Q: What does r2SCAN with spin–orbit coupling give for tetragonal ZrVGe (P4/nmm)?
A: The orbital moments (spins along c, V) is -0.017 μB and the orbital moments (spins along a, V) is -0.019 μB.

Q: What does r2SCAN give for monoclinic Nb4Cr2C3P3 (C2/c)?
A: The band centre from the Fermi level (filled shells, P 3p) is -4.18 eV.

Q: What does r2SCAN give for monoclinic LiPa2O5 (C2/c)?
A: The states at Fermi level with spin-orbit coupling is 0.50 per eV per atom.

Q: What does r2SCAN give for tetragonal La2RuIr3P4 (P-4m2)?
A: The bulk modulus is 180 GPa.

Task: estimate the r2SCAN result for BaMg3Ga2Ge2O10Cl2 (P-1).
Answer: volume 14 Å³ per atom

Task: estimate the r2SCAN with HSE06 band edges result for the Yb(Pb) defect in monoclinic PZT 80/20 (Pb5Zr4TiO15) (Cm) (Wyck. 2a, frac. coords. -0.0 0 0.41).
Answer: transition level above valence band (+1/0) 2.46 eV, transition level below conduction band (+1/0) 1.53 eV, transition level above valence band (0/-1) 3.57 eV, transition level below conduction band (0/-1) 0.43 eV, transition level above valence band (-1/-2) 3.72 eV and transition level below conduction band (-1/-2) 0.28 eV

Q: What does r2SCAN+rVV10 give for monoclinic Ge(SO4)2·2H2O (P2_1/c)?
A: The volume is 10 Å³ per atom.

Q: What does r2SCAN+U give for tetragonal BiCu2O4 (I4_1/a)?
A: The largest atomic moment is 0.63 μB.